Computed values

At the r2SCAN+U and HSE06 level, CuFeV₄O₁₂ (copper iron vanadium oxide) [No. 5] shows a vibrational frequency with the highest IR intensity of 674 cm-1, an intensity of the strongest IR band of 8703 km/mol, a total infrared absorption intensity of 23167 km/mol and a highest polar LO phonon frequency of 982 cm-1.
According to r²SCAN, LaZr2F11 [Ibam] has a vibrational frequency with the highest IR intensity of 464 cm-1, an intensity of the strongest IR band of 1480 km/mol, a total infrared absorption intensity of 6374 km/mol and a highest polar LO phonon frequency of 643 cm-1.
At the r²SCAN level, 2H-copper(I) gallium oxide shows a vibrational frequency with the highest IR intensity of 388 cm-1, an intensity of the strongest IR band of 1377 km/mol, a total infrared absorption intensity of 2116 km/mol and a highest polar LO phonon frequency of 755 cm-1.